DFT results

At the r2SCAN+rVV10 level, P42/mnm GeO2(100) on P63mc CdSe(10-10) shows a work of separation of 0.32 J/m², a shortest distance across of 3.04 Å and an interface dipole of 0.50 eV.

According to r2SCAN+rVV10, the fcc Au (100)/hexagonal MoN (10-10) interface has a work of separation of 2.40 J/m² and a shortest distance across of 2.17 Å.